Computed values

compound	symmetry	functional	mean energy of the longitudinal polar phonons [meV]
P2-sodium cobalt oxide	#194	r2SCAN+U	68
BaB2Se4	Cc	r2SCAN+rVV10 and r2SCAN	16
trigonal ordered W0.5Mo0.5S2	#164	r2SCAN+rVV10 and r2SCAN	48
monoclinic LaBiSe3	#11	r2SCAN+rVV10 and r2SCAN	21
triclinic MgGa2Te2Se2	#1	r2SCAN+rVV10 and r2SCAN	29
monoclinic ScSe2	#12	r²SCAN	33